DD-RSH-CAM predicts that C2H6Zn in #14 (at p = 0.5 GPa) has a calculated direct gap Eg,dir of 7.277 eV.
GW (G₀W₀@r²SCAN) gives aluminium selenide in #33 (ε_[100] = -0.8%, uniaxial) a calculated direct gap Eg,dir of 2.164 eV. Experiment gives unstrained Al2Se3 (defect wurtzite, P63mc) a band gap of 3.1 eV (300 K).
DFT (LDA) gives PtGeS in #29 a calculated direct gap Eg,dir of 1.304 eV.
r²SCAN+rVV10 gives C4H10N4O2 in P-1 (at 2 GPa) a calculated direct gap Eg,dir of 5.410 eV.
DD-r²SCANH predicts that YIn3B4O12 in R32 (at 16 GPa) has a calculated direct gap Eg,dir of 7.606 eV.
vdW-DF-cx gives cubic Sr2Si in Fm-3m (+1.6% biaxial strain in the (001) plane, other dimensions held) a calculated direct gap Eg,dir of 0.905 eV.
hybrid DFT (HSE06) predicts that CsClF6 in #148 (+1.6% (0001) biaxial strain, out-of-plane dimension fixed) has a calculated direct gap Eg,dir of 4.600 eV.
HSE06+D3 gives rhombohedral sulphur in #148 (under biaxial strain of -0.75% in the (11-20) plane) a calculated direct gap Eg,dir of 3.480 eV and a median optical transition energy of 8.574 eV.
HSE06+D3(BJ) gives CH3Cl in #14 a calculated direct gap Eg,dir of 6.878 eV and a harmonic mean of the directional hole effective masses of 2.880 m₀.
TPSSh predicts that Mg4Cd2TeSe5 in #1 (uniaxial ε_[001] = +2%, ε⊥ = 0) has a calculated direct gap Eg,dir of 2.466 eV.
CAM-B3LYP gives GeTiO4 in #65 a calculated direct gap Eg,dir of 6.046 eV.
M11-L gives Ca3GaAsO3 in #194 a calculated direct gap Eg,dir of 1.308 eV.